DFT results

crystal	space group	system	method	result
HfSiO4	I41/amd	-	hybrid DFT (HSE06)	theoretical least direct gap 7.66 eV
α-bismuth(III) oxide	-	ion: O, by: vacancy, directions: 1	a learned potential (on structures that it relaxed and DFT didn't)	migration barrier for O by vacancies along the easiest path, by a learned potential 0.92 eV